DFT results

formula & symmetry & theory & result \\
\hline
intermetallic Sr5Ca2 & No. 15 & r²SCAN & conventional cell volume (Z = 4) 1473 Å³ \\
TiNbSi & I4mm & MACE-MPA-0 (machine-learned potential) & conventional cell volume 95.71 Å³; number of formula units Z 2 \\